First-principles data

Ag<sub>3</sub>PdBa<sub>6</sub> (P2<sub>1</sub>/c) / r2SCAN / electrons per atom (filled shells, Ba 5p): 6.0 / band centre from the Fermi level (filled shells, Ba 5p): -14.47 eV / electrons per atom (filled shells, Pd 4d): 9.7 / band centre from the Fermi level (filled shells, Pd 4d): -3.05 eV / electrons per atom (filled shells, Ag 4d): 9.9 / band centre from the Fermi level (filled shells, Ag 4d): -4.91 eV
Sc<sub>4</sub>GePTe<sub>2</sub> (P2/m) / r2SCAN / colour CIELAB (L*): 67 / colour CIELAB (a*): 4 / colour CIELAB (b*): 1 / colour CIELAB (C*): 4
VTi<sub>2</sub>C<sub>2</sub> (C2/m) / r2SCAN / rms displacement along one axis at 298 K (Ti): 0.054 Å / rms displacement along one axis at 298 K (V): 0.058 Å / rms displacement along one axis at 298 K (C): 0.060 Å
NbCuO<sub>3</sub> (C2/m), (110)-oriented surface / r2SCAN / surface energy: 0.59 J/m2
SiO (Pnma) / r2SCAN+rVV10 / density: 2.35 g/cm³ / cohesive energy: 5.79 eV/atom / states at Fermi level: 0.005 per eV per atom; vs experiment: SiO (phase not stated): density 2.24 g/cm³
K<sub>6</sub>Rb<sub>6</sub>Cs<sub>2</sub>Si<sub>4</sub>Te<sub>3</sub>F<sub>24</sub> (R-3m) / HSE06 / calculated band gap: 3.00 eV
NdOI (P4/nmm) / r2SCAN+rVV10 / electron density of states mass: 4.4 m_e / effective density of conduction states at 300 K: 2.3e+20 per cm³ / distance to the next conduction band: 0.00 eV / hole mass: 0.92 m_e / hole density of states mass: 4.1 m_e / effective density of valence states at 300 K: 2.1e+20 per cm³
TiSr<sub>2</sub>KCl<sub>8</sub> (P2/m) / r2SCAN+U+rVV10 / energy of formation: -2.37 eV/atom
InGaZnO<sub>4</sub> (IGZO) (P2/m), Ga-on-Zn antisite defect next to a Zn-on-Ga antisite defect (Ga<sub>Zn</sub>–Zn<sub>Ga</sub>), an ordered alloy / r2SCAN / binding energy (positive if they attract) (Ga_Zn(+1) + Zn_Ga(-1) → Ga_Zn–Zn_Ga(0)): 0.51 eV
ZrTiN (Cmmm) / TM / calculated band gap: 0.00 eV
InPd<sub>3</sub> (P6<sub>3</sub>/mmc) / MS-PBEl / density of states within about 0.2 eV of the Fermi level: 0.867 states/eV per atom
BeSe (P42/mnm), +1% uniaxial strain along [001] / SCAN / energy relative to the unstrained cell: 0.794 meV/atom / uniaxial stress, positive in tension: 1.433 GPa
Cu5FeSc6O13 (P3m1) / r2SCAN+U / shear modulus: 46 GPa / Young's modulus: 126 GPa
Rb<sub>2</sub>Co[B<sub>6</sub>O<sub>7</sub>(OH)<sub>6</sub>]<sub>2</sub>·4H<sub>2</sub>O (P-1) / r2SCAN+U / energy of formation: -1.92 eV/atom
Ba4Te3S (Pm-3m) / PBEsol / calculated band gap: 1.51 eV
Pd<sub>3</sub>B (Pnma) / r2SCAN+DMFT at 600 K with a fixed double counting / magnetic ions' share of the states at the poorer edge of the gap by DMFT, taken as 0 if there is no gap or a wide band sets it: 0.00 %
tetragonal hafnium oxide, holes in the valence band / PBEsol on HSE06 bands with spin–orbit coupling (remark: The mobility isn't shown to be converged with the carriers' mesh of wavevectors; Its two meshes differ by a factor of 1.5 or more, so the mobility and what follows from it may be far off; At their thermal speed the carriers would travel less than 0.5 nm between collisions, so transport in bands, which the calculation assumes, doesn't hold) / effective density of states at 300 K: 29 ×10¹⁹ per cm³ / modelled Seebeck coefficient at 1e18 per cm3 at 300 K: 710 μV/K / modelled highest power factor at 300 K: 12 μW/(cm K²) / electronic permittivity: 4.40 / highest phonon energy: 91 meV
NpHCl<sub>5</sub> (C2/c) / r2SCAN+rVV10 shifted to the HSE06 gap / refractive index at long wavelengths: 1.82 / electronic permittivity: 3.31 / refractive index at 589 nm: 1.86 / birefringence at long wavelengths: 0.177 / birefringence at 589 nm: 0.192 / Abbe number: 26
RbBrCl2 (R-3m), +2% biaxial strain in the (0001) plane, other dimensions held / RS-DDH / calculated band gap: 5.10 eV
Sn<sub>4</sub>NiSr (Cmcm) / r2SCAN / colour CIELAB (L*): 85 / colour CIELAB (a*): 1 / colour CIELAB (b*): 2 / colour CIELAB (C*): 3
Mo<sub>2</sub>CrRbO<sub>8</sub> (P-3m1) / r2SCAN+U / field gradient Vzz (Rb): -4.44 ×10²¹ V/m² / field gradient's asymmetry (Rb): 0.00 / quadrupole coupling size (Rb): 14.3 MHz / highest NQR line (Rb): 7.17 MHz / field gradient Vzz (Cr): -0.24 ×10²¹ V/m² / field gradient's asymmetry (Cr): 0.24
NbRuSr<sub>4</sub>O<sub>8</sub> (Cmmm) / r2SCAN / Neel temperature: 9.9 K / mean field temperature: 13 K / Curie Weiss temperature: -2.8 K / magnon bandwidth: 10 meV / fastest magnon speed: 4.0 km/s / slowest magnon speed: 2.0 km/s
Rh<sub>3</sub>V<sub>2</sub> (Immm) / r2SCAN / volume: 13.5 Å³/atom
Zn2ScIn3O8 (R-3m) / r2SCAN+D3(BJ)-ATM / mean electron mass: 0.26 m_e